Q: What does r²SCAN give for 1:2 ordered perovskite barium calcium niobate?
A: The E_above_hull is 0.0 meV per atom, the E<sub>coh</sub> is 6.36 eV atom⁻¹ and the crystal density is 5.87 g/cc.

Q: What does r2SCAN+rVV10 give for Ag2 K1 Sb1 Se4 in I-42m, #121?
A: The E_above_hull is 31 meV per atom, the E<sub>coh</sub> is 3.04 eV atom⁻¹, the crystal density is 5.16 g/cc and the formation enthalpy with spin-orbit coupling is -0.425 eV atom⁻¹.

Task: estimate the r²SCAN result for Hg3 Na2 S4 in Pbca, #61.
Answer: E_above_hull 0.0 meV per atom, E<sub>coh</sub> 2.33 eV atom⁻¹, crystal density 5.96 g/cc and formation enthalpy with spin-orbit coupling -0.635 eV atom⁻¹

Task: estimate the r2SCAN+rVV10 result for rubidium tin trichloride (RbSnCl<sub>3</sub>) in Pnma, #62.
Answer: E_above_hull 1 meV per atom, E<sub>coh</sub> 3.33 eV atom⁻¹, crystal density 3.56 g/cc and formation enthalpy with spin-orbit coupling -1.681 eV atom⁻¹

Task: estimate the r²SCAN result for Cl4 F2 Ge1 K2 in C2/m, #12.
Answer: E_above_hull 25 meV per atom, E<sub>coh</sub> 3.44 eV atom⁻¹ and crystal density 2.63 g/cc

Q: What does r²SCAN give for H1 Np1 S1 in P-6m2, #187?
A: The E_above_hull is 0.0 meV per atom, the E<sub>coh</sub> is 4.79 eV atom⁻¹, the crystal density is 9.01 g/cc and the formation enthalpy with spin-orbit coupling is -1.519 eV atom⁻¹.

Task: estimate the r²SCAN result for Y5 Zr3 in Cmmm, #65.
Answer: E_above_hull 171 meV per atom, E<sub>coh</sub> 4.54 eV atom⁻¹ and crystal density 5.22 g/cc

Task: estimate the r²SCAN result for B12 H12 Np1 in P1, #1.
Answer: E_above_hull 0.0 meV per atom, E<sub>coh</sub> 4.55 eV atom⁻¹, crystal density 2.70 g/cc and formation enthalpy with spin-orbit coupling -0.272 eV atom⁻¹

Task: estimate the r²SCAN result for rubidium trimolybdate (Rb<sub>2</sub>Mo<sub>3</sub>O<sub>10</sub>) in C2/c, #15.
Answer: E_above_hull 0.0 meV per atom, E<sub>coh</sub> 5.33 eV atom⁻¹ and crystal density 3.88 g/cc

Q: What does r²SCAN give for Ca6 N5 Ni1 in P6<sub>3</sub>/mcm, #193?
A: The E_above_hull is 49 meV per atom, the E<sub>coh</sub> is 4.27 eV atom⁻¹ and the crystal density is 3.05 g/cc.

Task: estimate the r²SCAN result for K1 Na3 O4 Ti1 in P-1, #2.
Answer: E_above_hull 5 meV per atom, E<sub>coh</sub> 4.54 eV atom⁻¹ and crystal density 2.59 g/cc

Q: What does r2SCAN+rVV10 give for Br16 Ge5 Pb3 in Cm, #8?
A: The E_above_hull is 38 meV per atom, the E<sub>coh</sub> is 2.93 eV atom⁻¹, the crystal density is 4.76 g/cc and the formation enthalpy with spin-orbit coupling is -0.673 eV atom⁻¹.